First-principles data

We ran r2SCAN+rVV10 on MgTeS3 (P6_3) and found that its E_f is -0.59 eV per atom.

When LiAc2PdO6 (P2_1/c) is calculated with DFT (r2SCAN), the E_f is -2.38 eV per atom.

We ran DFT (r2SCAN) on ScTiNi14 (P4/mmm) and found that its E_f is -0.16 eV per atom.

When CaNiIn6 (P4/mmm) is calculated with DFT (r2SCAN), the E_f is -0.26 eV per atom.

When Rb2RuBr6 (Fm-3m) is calculated with DFT (PBEsol), the E_f is -1.12 eV per atom.

We ran DFT (r2SCAN) on BaO (I4/m) and found that its E_f is -2.59 eV per atom. In the lab, BaO (Fm-3m) shows a formation enthalpy of -133 kcal/mol (291 K).

We ran vdW-DF-cx on Mg4Cd5HgTe10 (C222) (remark: doubtful: it includes the strain energy of another functional's geometry) and found that its E_f is -0.48 eV per atom.

We ran DFT (r2SCAN) on IrCu2Al4 (Cmmm) and found that its E_f is -0.53 eV per atom.